Computed values

SrPd2SnSi (space group P4/nmm)
functional: DFT (r2SCAN)
field gradient Vzz (Sr): 2.05 ×10²¹ V/m²
field gradient's asymmetry (Sr): 0.00
quadrupole coupling size (Sr): 15.1 MHz
highest NQR line (Sr): 2.51 MHz
field gradient Vzz (Sn): -15.7 ×10²¹ V/m²
field gradient's asymmetry (Sn): 0.00

CsRb2KI4 (space group P2/m)
functional: r2SCAN+rVV10
field gradient Vzz (Cs): -1.42 ×10²¹ V/m²
field gradient's asymmetry (Cs): 0.23
quadrupole coupling size (Cs): 0.118 MHz
highest NQR line (Cs): 0.025 MHz
field gradient Vzz (K): 0.21 ×10²¹ V/m²
field gradient's asymmetry (K): 0.34

TaRh6Pt5 (space group Cmmm)
functional: DFT (r2SCAN)
field gradient Vzz (Ta): -3.01 ×10²¹ V/m²
quadrupole coupling size (Ta): 231 MHz
highest NQR line (Ta): 46.2 MHz

tetragonal ZrRhPtGa (space group I-4m2)
functional: DFT (r2SCAN)
field gradient Vzz (Zr): -2.04 ×10²¹ V/m²
field gradient's asymmetry (Zr): 0.00
quadrupole coupling size (Zr): 8.69 MHz
highest NQR line (Zr): 2.61 MHz
field gradient Vzz (Rh): -4.13 ×10²¹ V/m²
field gradient's asymmetry (Rh): 0.00

orthorhombic K₂SrTiO₄ (space group Pmn2₁)
functional: DFT (r2SCAN)
field gradient Vzz (K): -3.05 ×10²¹ V/m²
field gradient's asymmetry (K): 0.72
quadrupole coupling size (K): 4.45 MHz
highest NQR line (K): 2.41 MHz
field gradient Vzz (Sr): 3.53 ×10²¹ V/m²
field gradient's asymmetry (Sr): 0.26

orthorhombic Sr₂YS₃ (space group Fddd)
functional: r2SCAN+rVV10
field gradient Vzz (Y): 0.72 ×10²¹ V/m²
field gradient's asymmetry (Y): 0.31

triclinic Mg₂In₃Ga₂ (space group P-1)
functional: DFT (r2SCAN)
field gradient Vzz (Mg): 0.62 ×10²¹ V/m²
field gradient's asymmetry (Mg): 0.46
quadrupole coupling size (Mg): 3.01 MHz
highest NQR line (Mg): 0.868 MHz
field gradient Vzz (Ga): 4.16 ×10²¹ V/m²
field gradient's asymmetry (Ga): 0.89

rhombohedral TlYGa₂I₆ (space group R3)
functional: r2SCAN+rVV10
field gradient Vzz (Tl): 1.22 ×10²¹ V/m²
field gradient's asymmetry (Tl): 0.00
field gradient Vzz (Y): -0.163 ×10²¹ V/m²
field gradient's asymmetry (Y): 0.00